With SevenNet-0 (machine-learned potential), we obtain for Cr<sub>6</sub>Ti<sub>2</sub>C<sub>4</sub>AsP<sub>3</sub> (space group Cm) a volume of the conventional unit cell (Z = 2) of 362.2 Å³.